formula  space group  functional  mean distance from the Sr site to its 5 nearest neighbours [Å]
strontium titanium trioxide  P21/m, #11  DFT (r2SCAN)  2.492